| Formula | Space group | Theory | net magnetic moment μ [μB/atom] |
|---|---|---|---|
| CaNiO2 | P4/mmm, No. 123 | TPSS | 0.13 |
| ordered Ga0.125Al0.875N | Cm, No. 8 | r2SCAN | 0.00 |
| Co4FeNi2 | R3m, No. 160 | MGGAC | 1.61 |
| Ge2MnNiSr | C2, No. 5 | PBEsol | 0.30 |
| CaO6Sr2Te | P21/c, No. 14 | r2SCAN | 0.00 |
| CrS2Sb3Se6 | C2/m, No. 12 | vdW-DF-C09 | 0.15 |
| Cl6MnZn2 | C2/c, No. 15 | r²SCAN+U+rVV10 | 0.00 |
| Co2S3 | R-3, No. 148 | r2SCAN | 0.23 |